DFT results

Compound  Space group  Method  E_g (r2SCAN, no SOC) [eV]  experimental value
Rb2H4TeO6  C2/c  r2SCAN  3.64  -
KMo2O6F  C2/c  r2SCAN  3.20  -
HgAl2O4  I-4  r2SCAN  1.97  -
C10H24N2O2  P21  r2SCAN  5.27  -
C12H12Br2CdN2  C2/c  r2SCAN  2.93  -
C15H11ClN2O3  P-1  r2SCAN  3.45  -
C10H6N2O4S2  P21/c  r2SCAN  1.06  -
spinel zinc aluminum selenide  -  r2SCAN  2.13  ZnAl2Se4 (I-4): band gap 3.68 eV (single crystal, 10 K, direct, from A exciton series limit, E||c, excitonic reflection spectra)
CdSnP14  Pnma  r2SCAN  1.58  -
Mg5(BO3)3F  Pnma  r2SCAN  6.17  -
KSnBr2F  P21/m  r2SCAN  3.28  -
La2PH3  P-3m1  r2SCAN  1.31  -
TiMnIrSi  F-43m  r2SCAN  0.50  -
ScGaTe3  Pnma  r2SCAN  0.91  -
C10H10Br2Cu2N2  P-1  r2SCAN  0.97  -
K2HgGeO4  I-4  r2SCAN  1.93  -
chalcopyrite LiInTe2  I-42d  r2SCAN  1.97  band gap 1.5 eV (tetragonal, direct)
NaCaBr2Cl  Cmcm  r2SCAN  5.00  -
NaTlPbCl6  P-31c  r2SCAN  2.41  -
Rb3InS3  C2/m  r2SCAN  2.85  -
Ba3ScP3  Pnma  r2SCAN  1.32  -
K2Tl2PtO6  C2/m  r2SCAN  1.49  -
C18H9BBrF2N3  P-1  r2SCAN  1.63  -
bismuth sulfide bromide  Pnma  r2SCAN  2.22  optical gap 1.96 eV (optical absorption)
RbLiSnAs2  C2/m  r2SCAN  0.25  -
ordered Cs0.25Li0.75CaBr3  Im-3  r2SCAN  5.33  -
AcIO5  C2/c  r2SCAN  2.01  -
Cs2AgBr7  I4/mmm  r2SCAN  0.23  -
ordered Cs1.5Na0.5CO3  P-3m1  r2SCAN  4.03  -
C2H5N4O3PZn  P21/c  r2SCAN  5.13  -
SrInTaO5  C2/c  r2SCAN  3.30  -
SrCa2ZnSe4  Cmcm  r2SCAN  2.27  -